Computed values

| formula | symmetry | theory | remark | result |
|---|---|---|---|---|
| Ti3Co3Ge2Si | P-6 | PBEsol | - | cell volume V 117.4 Å³; number of atoms in the cell 9 |
| NaLi3H4 | Pmmm, no. 47 | r²SCAN | doubtful | unit cell volume 75.73 Å³; number of formula units Z 1 |